formula	space group	case	method	remark	result	observed
triclinic C15H17N5O2	P-1	-	r²SCAN+rVV10 shifted to the HSE06 gap	-	589 nm refractive index along an indicatrix axis inclined at 18° to a 1.66; index of refraction at 589 nm for light polarized almost perpendicular to the ac-plane 1.74; refractive index at 31° from [001] at a wavelength of 589 nm 1.88	-
tetragonal Mo5Si3	I4/mcm	-	r²SCAN	metallic, and in good metals electrons carry most of the heat	Wiedemann–Franz estimate of κe at T = 300 K 17 W/m·K; K/μ 1.96; speed of longitudinal sound waves 7.24 km/s; transverse sound velocity 3.99 km/s; mean sound velocity vm 4.45 km/s; Debye temperature (ΘD) 547 K; κL,min 1.4 W/m·K	Debye temperature 521 K
Zn2CoWO6	R3	-	r²SCAN+U	-	average Zn vibrational frequency ωav 170 1/cm; average Co vibrational frequency ωav 202 1/cm; average W vibrational frequency ωav 184 1/cm; average O vibrational frequency ωav 445 1/cm	-
tetragonal CuMo8	I4/mmm	+1.5% uniaxial strain along [110]	MS0	-	V/N 15.3 Å^3/atom	-
chalcopyrite CuAlS2	I-42d	holes	PBEsol on HSE06 bands with spin–orbit coupling	-	conductivity effective mass m*a (300 K) 1.7 m0; conductivity effective mass along the c axis at 300 K 0.88 m0	-
cubic Na6VF8	Fm-3m	-	r²SCAN+U	-	average atomic basin volume of sodium from Bader analysis 8.0 Å3; average atomic basin volume of vanadium from Bader analysis 10.1 Å3; average atomic basin volume of fluorine from Bader analysis 16.6 Å3	-
triclinic UHBr6	P-1	-	r²SCAN+rVV10	-	maximum integrated spin magnetization within an atomic sphere 1.19 μB	-
Li5VCl8	Cmmm	-	r²SCAN+U	-	first-neighbor distance r(V–Cl) 2.38 Å; first-neighbor distance r(Li–Cl) 2.48 Å	-
rhombohedral Mg2GaCr3S8	R-3m	at 600 K	r²SCAN	-	lattice component of thermal conductivity (κl) 5.0 W/m·K; lattice thermal conductivity without isotope scattering 5.0 W/m·K; phonon thermal conductivity κph in grains of size 100 nm 3.1 W/m·K; phononic thermal diffusivity 2.4 mm²/s; CV 2.11 MJ/(m³ K); heat-capacity-weighted anharmonic linewidth (% of frequency) 2.0	-
monoclinic ordered ZnGeAs1.5P0.5	C2	O-for-P substitution (O_{P}), in the growth that favours it most	r²SCAN with HSE06 band edges	-	formation energy in the +1 charge state with the Fermi level at the valence band maximum 1.72 eV; formation energy in the 0 charge state with the Fermi level at the valence band maximum 2.00 eV; formation energy in the -1 charge state with the Fermi level at the valence band maximum 2.57 eV; formation energy in the -2 charge state with the Fermi level at the valence band maximum 4.27 eV; formation energy in the -3 charge state with the Fermi level at the valence band maximum 5.80 eV	-
rhombohedral Tl3WF7	R3m	-	r²SCAN+U	-	valence-band hole effective mass within the ab plane 1.5 m0; effective hole mass along the crystallographic c axis 3.3 m0	-
orthorhombic Ba2PbPuS5	Cmc21	-	r²SCAN+rVV10	-	Bader partial charge averaged over Ba sites 1.49 e; Bader partial charge averaged over Pb sites 0.98 e; Bader partial charge averaged over Pu sites 1.90 e; Bader partial charge averaged over S sites -1.17 e	-